formula, space group, case, method, remark, result, experiment
MoN, P63/mmc, -0.5% uniaxial strain along [0001], PBEsol, -, lowest optical phonon at the zone centre (negative if imaginary) 117.4 cm⁻¹, -
half-Heusler ZrNiGe, F-43m, +3% biaxial strain in the (001) plane, r²SCAN, -, lowest optical phonon at the zone centre (negative if imaginary) 188.0 cm⁻¹; mean lattice thermal conductivity at 300 K 15.64 W/(m K); lattice thermal conductivity across the c axis at 300 K 14.64 W/(m K); lattice thermal conductivity along the c axis at 300 K 17.63 W/(m K); mean lattice thermal conductivity at 300 K with a single isotope of each element 18.21 W/(m K), -
O1-nickel dioxide, "P-3m1, trigonal", +1.2% shear strain between [1-100] and [0001], MACE-MPA-0+D3(BJ) (machine-learned potential), doubtful: it relaxed to a cell whose proportions differ from the given one's by over 8%, lowest optical phonon at the zone centre (negative if imaginary) 435.5 cm⁻¹, -
LiVTe2, "P6_3/mmc, hexagonal", +1% biaxial strain in the (0001) plane, LDA, -, lowest optical phonon at the zone centre (negative if imaginary) 38.93 cm⁻¹, -
TaMo3N4, "P-3m1, trigonal", -, PBEsol, -, lowest optical phonon at the zone centre (negative if imaginary) 106.3 cm⁻¹; resistivity from phonons at 300 K (in the basal plane) 11.68 μΩ cm; resistivity from phonons at 300 K (along c) 50.03 μΩ cm; electron-phonon coupling constant λ 0.649; electrons' mean free path at 300 K 5.776 nm, -
BP, R-3m, -, r²SCAN, -, lowest optical phonon at the zone centre (negative if imaginary) 212.3 cm⁻¹; mean lattice thermal conductivity at 300 K 361.5 W/(m K); lattice thermal conductivity across the c axis at 300 K 388.8 W/(m K); lattice thermal conductivity along the c axis at 300 K 307.0 W/(m K); mean lattice thermal conductivity at 300 K with a single isotope of each element 398.4 W/(m K), "BP (F-43m): thermal conductivity = 540 W/(m K); BP (cubic, F-43m): thermal conductivity = 500 W/(m K) (298 K); BP (zincblende, F-43m): thermal conductivity = 4.6 W/(cm K)"
BaZnMgTe3, Cmcm, -, PBEsol, -, lowest optical phonon at the zone centre (negative if imaginary) -45.54 cm⁻¹, -
VCr3B2, "Fmm2, orthorhombic", "+1.6% uniaxial strain along [001], other dimensions held", PBEsol, -, lowest optical phonon at the zone centre (negative if imaginary) -129.7 cm⁻¹, -
Sc4ZrTiIn6, "I4/mmm, tetragonal", -, PET-OMat-S (machine-learned potential), -, lowest optical phonon at the zone centre (negative if imaginary) 66.10 cm⁻¹, -
TaRh2, "Cmmm, orthorhombic", -, PET-OMAD-S (machine-learned potential), -, lowest optical phonon at the zone centre (negative if imaginary) 88.86 cm⁻¹, -
Al4NP3, "Amm2, orthorhombic", -, PET-OMat-S+D3(BJ) (machine-learned potential), -, lowest optical phonon at the zone centre (negative if imaginary) 79.94 cm⁻¹, -
Ni5AlAs, "P4/mmm, tetragonal", -, PBEsol, -, lowest optical phonon at the zone centre (negative if imaginary) 154.4 cm⁻¹; resistivity from phonons at 300 K (in the basal plane) 13.88 μΩ cm; resistivity from phonons at 300 K (along c) 8.577 μΩ cm; electron-phonon coupling constant λ 0.075; electrons' mean free path at 300 K 28.91 nm, -
germanium diselenide, "P6_3mc, hexagonal", -, r²SCAN+rVV10, -, lowest optical phonon at the zone centre (negative if imaginary) 24.02 cm⁻¹, -
Ga4NP3, Pmm2, -, r²SCAN, -, lowest optical phonon at the zone centre (negative if imaginary) 96.98 cm⁻¹, -
MgPd5Cd2, "I4/mmm, tetragonal", -, PET-MAD-S 1.6 (machine-learned potential), -, lowest optical phonon at the zone centre (negative if imaginary) 100.6 cm⁻¹, -
ordered SrSe0.5Te0.5, "R3m, rhombohedral", -, PBEsol, -, lowest optical phonon at the zone centre (negative if imaginary) 87.14 cm⁻¹, -
Ge3Se2S, Amm2, -, rev-vdW-DF2, -, lowest optical phonon at the zone centre (negative if imaginary) 61.83 cm⁻¹, -
MAX-phase Ti2AlN, -, -0.5% biaxial strain in the (0001) plane, r²SCAN, -, lowest optical phonon at the zone centre (negative if imaginary) 108.7 cm⁻¹, -
RuCu3Al4, "Cmmm, orthorhombic", -, HSE06, -, lowest optical phonon at the zone centre (negative if imaginary) 99.36 cm⁻¹, -
Ti4Fe, I4/m, -, EAM (force field), -, lowest optical phonon at the zone centre (negative if imaginary) 140.0 cm⁻¹, -
Ba2N2F, C2/c, +2% biaxial strain in the (001) plane, r²SCAN, -, lowest optical phonon at the zone centre (negative if imaginary) 57.88 cm⁻¹, -
BaMgAg, "P4/nmm, tetragonal", -, r²SCAN, -, lowest optical phonon at the zone centre (negative if imaginary) 49.91 cm⁻¹, -
CoFe7, "Fm-3m, cubic", -, HSE06, doubtful, lowest optical phonon at the zone centre (negative if imaginary) 64.49 cm⁻¹, -
V2Co, "I4/mcm, tetragonal", -, PET-OMat-S (machine-learned potential), -, lowest optical phonon at the zone centre (negative if imaginary) 157.4 cm⁻¹, -